Task: estimate the DFT-r2SCAN result for Ba3RhZn3 in C2/m.
Answer: total magnetic moment 0.00 μB per formula unit